Calculated properties

r²SCAN predicts that tetragonal CoNiP (space group No. 129) has a lowest optical phonon at the zone centre (negative if imaginary) of 87.96 cm⁻¹.
MACE-MPA-0 (machine-learned potential) gives trigonal Ta2WSiC4 (space group No. 156) (+1.6% biaxial strain in the (0001) plane) a lowest optical phonon at the zone centre (negative if imaginary) of 53.46 cm⁻¹.
GGA-PBEsol predicts that rhombohedral Ta3Cr2 (space group No. 166) has a lowest optical phonon at the zone centre (negative if imaginary) of 141.8 cm⁻¹.
r2SCAN+D3(BJ) predicts that monoclinic selenium dioxide (space group No. 15) (remark: doubtful: it relaxed to a cell whose proportions differ from the given one's by over 8%) has a lowest optical phonon at the zone centre (negative if imaginary) of 118.9 cm⁻¹.
HSE12 gives orthorhombic Ta2Mn2Ir3Rh (space group No. 69) a lowest optical phonon at the zone centre (negative if imaginary) of -81.23 cm⁻¹.
r2SCAN+D3(BJ) gives TiSnS2Se2 (space group P-3m1) (on the lattice of TiPtS2Se2) a lowest optical phonon at the zone centre (negative if imaginary) of 41.75 cm⁻¹.
r²SCAN gives tetragonal ZrScInAl (space group No. 139) a lowest optical phonon at the zone centre (negative if imaginary) of 106.3 cm⁻¹.
PET-OMAD-S (machine-learned potential) gives famatinite-type Cu3AsSe4 (+1.6% uniaxial strain along [001]) a lowest optical phonon at the zone centre (negative if imaginary) of 61.54 cm⁻¹.
r²SCAN gives orthorhombic ordered Hg0.8Cd0.2Se0.4Te0.6 (space group No. 44) (+1% biaxial strain in the (010) plane) a lowest optical phonon at the zone centre (negative if imaginary) of 13.64 cm⁻¹.
GGA-PBEsol predicts that tetragonal ordered Cd0.2Hg0.8Te (space group No. 119) has a lowest optical phonon at the zone centre (negative if imaginary) of 19.58 cm⁻¹.
PET-OMat-S (machine-learned potential) predicts that tetragonal NbWRu6Si4 (space group No. 139) (at 2 GPa) has a lowest optical phonon at the zone centre (negative if imaginary) of 61.76 cm⁻¹.
GGA-PBEsol predicts that trigonal ordered Ba0.5Ca0.5ZnIn (space group No. 164) has a lowest optical phonon at the zone centre (negative if imaginary) of 60.14 cm⁻¹.
LDA predicts that orthorhombic AgNCO (space group No. 63) (+1% biaxial strain in the (100) plane) (remark: doubtful: it relaxed to a cell whose proportions differ from the given one's by over 8%) has a lowest optical phonon at the zone centre (negative if imaginary) of 20.17 cm⁻¹.
GGA-PBEsol gives orthorhombic Fr3CsBr4Cl4 (space group No. 38) a lowest optical phonon at the zone centre (negative if imaginary) of 17.95 cm⁻¹.
PET-MAD-S 1.6 (machine-learned potential) gives tetragonal Sc3TiIr4 (space group No. 123) a lowest optical phonon at the zone centre (negative if imaginary) of 57.16 cm⁻¹.
HSE gives GeSi4 (space group I-4m2) a lowest optical phonon at the zone centre (negative if imaginary) of 89.24 cm⁻¹.
GGA-PBEsol gives M'-yttrium tantalate (+2% biaxial strain in the (100) plane) a lowest optical phonon at the zone centre (negative if imaginary) of 106.1 cm⁻¹, a mean electronic relative permittivity of 4.655 and a long-wavelength refractive index (mean over directions) of 2.158.
LDA gives rhombohedral PbGe3 (space group No. 166) a lowest optical phonon at the zone centre (negative if imaginary) of 29.15 cm⁻¹.
GGA-PBEsol predicts that trigonal In2Al4N3As3 (space group No. 156) has a lowest optical phonon at the zone centre (negative if imaginary) of 39.19 cm⁻¹.
r²SCAN predicts that CsAgSe (space group P4/nmm) has a lowest optical phonon at the zone centre (negative if imaginary) of 29.51 cm⁻¹.
HSE06+D3 predicts that hexagonal BiHBr2 (space group No. 194) has a lowest optical phonon at the zone centre (negative if imaginary) of -98.15 cm⁻¹.
HSE06+D3(BJ) gives SnSSe (space group P63mc) a lowest optical phonon at the zone centre (negative if imaginary) of 31.06 cm⁻¹.
r²SCAN predicts that Ti2Pt2NiCuAl2 (space group P-4m2) (-2% uniaxial strain along [001]) has a lowest optical phonon at the zone centre (negative if imaginary) of -27.07 cm⁻¹.
HSEsol predicts that MgWCl6 (space group R-3) (remark: doubtful: the run may have ended in a false, metastable or unconverged electronic or spin state) has a lowest optical phonon at the zone centre (negative if imaginary) of -129.0 cm⁻¹.